{"compound": "BS2", "space_group": "P21/c", "system": "Br on S's site, site 4e at 0.24 0.03 0.27", "method": "r2SCAN+rVV10 with HSE06 band edges", "zero-phonon line (ZPL) for hole capture at q = -1 [eV]": 1.67, "lattice relaxation energy for hole capture by the -1 charge state [eV]": 0.16, "average phonon energy for hole capture in charge state -1 [meV]": 68, "classical barrier for nonradiative hole capture in charge state -1 [eV]": 3.46, "PL band maximum ħω_max for radiative capture of a VBM hole in charge state -1 [eV]": 1.51, "emission FWHM at 300 K for hole capture in charge state -1 [eV]": 0.27}
{"compound": "palladium(II) selenite", "space_group": "C2/m", "system": "F at the O position, 8j, frac. coords. 0.22 0.31 0.71", "method": "r2SCAN+rVV10 with HSE06 band edges", "zero-phonon line (ZPL) for hole capture at q = 0 [eV]": 1.22, "lattice relaxation energy for hole capture by the 0 charge state [eV]": 0.61, "average phonon energy for hole capture in charge state 0 [meV]": 29, "lower bound to the Huang-Rhys S factor for hole capture at a centre in charge state 0": 21.3, "classical barrier for nonradiative hole capture in charge state 0 [eV]": 0.15, "PL band maximum ħω_max for radiative capture of a VBM hole in charge state 0 [eV]": 0.60}